RbZnAuTe2 in Cmme by HSE => ΔHf -0.67 eV/atom
CsEuHgSe3 in Cmcm by r2SCAN+rVV10 => ΔHf -1.31 eV/atom
ZrTa4Nb5 in P4/mmm by r²SCAN => ΔHf 0.04 eV/atom
Hf3Zr3MnInBi in P-6, 1 + 1 superlattice by WC (remark: doubtful: it includes the strain energy of another functional's geometry) => ΔHf -0.22 eV/atom
SrCoGe2 in R-3m by r²SCAN => ΔHf -0.35 eV/atom
BaPbW2O8 in I-4m2 by HSE => ΔHf -2.26 eV/atom
Cd3V2O8 in P21/c by r²SCAN => ΔHf -2.01 eV/atom
Os2BC3 in Fmm2 by SCAN+rVV10 (remark: doubtful: it includes the strain energy of another functional's geometry) => ΔHf 0.53 eV/atom
ZnCd3S4 in I-42m by r²SCAN => ΔHf -0.86 eV/atom
Mg4Rh3Pd in I4/mmm by r²SCAN => ΔHf -0.55 eV/atom
ZnTi9S16 in Pc by r²SCAN => ΔHf -1.53 eV/atom
Sc6RuIn2 in P-62m by r²SCAN => ΔHf -0.45 eV/atom
LiTl2Cr3F12 in C2 by r2SCAN+U => ΔHf -2.84 eV/atom
C27H34N6RuSi3 in R3 by r2SCAN+rVV10 => ΔHf -0.10 eV/atom
Tb5ZnTe4 in C2/m by r2SCAN+rVV10 => ΔHf -1.36 eV/atom
BeZnGe2As4 in I-42m by HSE => ΔHf -0.22 eV/atom
Zn4ScAlO7 in P63/mmc by GGA-PBEsol => ΔHf -2.21 eV/atom
Sc4CoRu2Sn in R-3m by r²SCAN => ΔHf -0.54 eV/atom
Ca4Nd4Cu3Al2O16 in I4/mmm by r²SCAN => ΔHf -2.88 eV/atom
HfSeH2 in Pmn21 by MACE-MPA-0 (machine-learned potential) => ΔHf -0.81 eV/atom
Sc4N2S3 in C2/m by r²SCAN => ΔHf -2.15 eV/atom
NiAgPd2In2 in P3m1 by BLYP => ΔHf -0.21 eV/atom
Si10GeC in Cm by N12 => ΔHf 0.14 eV/atom
K2NaInH6 in Fm-3m by r²SCAN => ΔHf -0.19 eV/atom
GaIn4As5 in Cm by GGA-PBEsol => ΔHf -0.21 eV/atom
CsIF2 in P63/mmc by BEEF-vdW => ΔHf -2.08 eV/atom
Ga3AlNAs3 in R3m by LDA (remark: doubtful: it includes the strain energy of another functional's geometry) => ΔHf -0.22 eV/atom
B5N4P in I-4 by RPA@r2SCAN => ΔHf -0.78 eV/atom
CaBiSbF8 in Cm by r2SCAN+D3(BJ) => ΔHf -2.99 eV/atom
tetragonal Nb5Ge3 by r²SCAN => ΔHf -0.54 eV/atom
Ni2ZnSn4 in R-3m by LAK (remark: doubtful: it includes the strain energy of another functional's geometry) => ΔHf 0.02 eV/atom
YCo2P2 in I4/mmm by GGA-PBEsol => ΔHf -1.14 eV/atom